First-principles data

## NiZn2Si [I4/mmm, #139]
MACE-MPA-0 (machine-learned potential) results
unit cell volume (8 atoms): 104.0 Å³

## ordered K0.75Na0.25Cl [Pm-3m, #221]
r²SCAN results
unit cell volume (8 atoms): 234.2 Å³

## ordered Cd0.2Hg0.8S0.6Te0.4 [R3m, #160]
r²SCAN results
unit cell volume (hexagonal axes): 887.4 Å³
number of atoms in the cell: 30

## LiAsTeS [Pmc2_1, #26]
r2SCAN+D4 results
unit cell volume (Z = 2): 193.0 Å³

## Gd2Mn12As7 [P-6]
PBE+U results
unit cell volume (21 atoms): 311.0 Å³

## CuAu-I ordered In0.5Ga0.5As [P-4m2, #115]
PBEsol results
unit cell volume: 101.6 Å³
number of atoms in the cell: 4

## Hf2RhAg3 [P4mm, #99]
r2SCAN-L results
unit cell volume (Z = 1): 108.0 Å³

## Y4Pt7Ga6 [Im-3m, #229]
r²SCAN results
unit cell volume (Z = 2): 624.9 Å³

## Y3Ir2Pd [P4/mmm, #123]
MS-PBEl results
unit cell volume (Z = 1): 122.7 Å³
volume per atom: 20.45 Å³

## CaPdRuSi2 [I-4m2, #119]
r²SCAN results
unit cell volume: 168.9 Å³
number of atoms in the cell: 10
volume per atom: 16.89 Å³

## B2Te5 [I4/m, #87]
r²SCAN results
unit cell volume (14 atoms): 385.2 Å³

## Ga2Al2PSb3 [Pmm2]
PBEsol results
unit cell volume: 211.8 Å³
number of atoms in the cell: 8